At the HSE06 level, Ti2GaGe3 (Amm2) shows a cell volume V (12 atoms) of 188.6 Å³.
According to LAK, CsBe4P2As (P4/mmm) has a cell volume V (Z = 1) of 144.4 Å³.
At the r2SCAN level, SrIn2ZrN4 (I-42m) shows a cell volume V (Z = 2) of 268.6 Å³.
According to TPSS, awaruite (Ni3Fe) has a cell volume V of 42.96 Å³ and a number of atoms in the cell of 4.
According to r2SCAN+U, Cu16Mg7FeO32 (C2) has a cell volume V of 1249 Å³, a number of formula units Z of 2 and a volume per atom of 11.15 Å³.
At the r2SCANh level, CuBeO2 (P4_2/mmc) shows a cell volume V of 69.04 Å³ and a number of atoms in the cell of 8.
At the PBEsol level, Heusler MnCo2Si (Fm-3m) shows a cell volume V (Z = 4) of 171.9 Å³.
According to PET-OMat-S (machine-learned potential), rock-salt chromium mononitride (Fm-3m) (remark: not the ground state) has a cell volume V (Z = 4) of 70.34 Å³.
According to r2SCAN+rVV10, Ba(OH)2·H2O (Pm) has a cell volume V of 82.16 Å³ and a number of atoms in the cell of 8.
According to r2SCAN, TlTm(SO4)2 (C2/m) has a cell volume V (Z = 2) of 400.1 Å³.
At the r2SCAN+D3(BJ) level, La2AsSe (P4/mmm) shows a cell volume V of 114.5 Å³ and a number of formula units Z of 1.
At the r2SCANh level, rhodium germanide (Pnma) shows a cell volume V (8 atoms) of 119.0 Å³.
At the rev-vdW-DF2 level, niobium phosphide (I4_1md) shows a cell volume V (8 atoms) of 127.8 Å³.
At the HSE06 level, Pd3Mg (I4/mmm) shows a cell volume V (Z = 2) of 122.9 Å³ and a volume per atom of 15.36 Å³.
According to r2SCAN+D3(BJ), C28H30O2S2 (P-1) has a cell volume V (Z = 1) of 573.3 Å³.
According to r2SCAN, SRO (R-3) has a cell volume V (hexagonal axes, 30 atoms) of 411.0 Å³.